Computed values

[PBEsol+DMFT] tetragonal Ir3Pd2 [I4/mmm]: electronic heat capacity coefficient γ = 15.780 mJ/(mol K²)
[PBEsol+DMFT] orthorhombic V3SiO [Cmcm]: electronic heat capacity coefficient γ = 12.825 mJ/(mol K²)
[PBEsol+DMFT] orthorhombic MoPd [Pmma]: electronic heat capacity coefficient γ = 4.686 mJ/(mol K²)
[PBEsol+DMFT] MoCr2AlC2 [P63/mmc]: electronic heat capacity coefficient γ = 26.922 mJ/(mol K²)
[PBEsol+DMFT] tetragonal ScTiO [P4/nmm]: electronic heat capacity coefficient γ = 5.820 mJ/(mol K²)
[PBEsol+DMFT] tetragonal HfVSb [I4/mmm]: electronic heat capacity coefficient γ = 4.179 mJ/(mol K²)
[PBEsol+DMFT] trigonal V2PtS4Se2 [P3m1]: electronic heat capacity coefficient γ = 46.908 mJ/(mol K²)
[PBEsol+DMFT] Hf6FeSn2 [P-62m]: electronic heat capacity coefficient γ = 21.627 mJ/(mol K²)